Computed values

We ran r2SCAN on barium titanium oxide (Ba4Ti3O10) [No. 42] and found that its off-diagonal share of the lattice thermal conductivity at 300 K from r2SCAN Boltzmann transport is 16 %, its κL anisotropy (max/min) at 300 K from the r²SCAN phonon BTE is 1.77, its minimum over directions of the lattice thermal conductivity κl at 300 K from r2SCAN Boltzmann transport is 2.40 W/(m·K), its mean phonon Γ/ω at 300 K (r2SCAN BTE) is 4.1 %, its max. principal κL (300 K, BTE, r2SCAN) is 4.24 W/(m·K) and its Λ50 at 300 K (phonon BTE, r2SCAN) is 26.3 nm.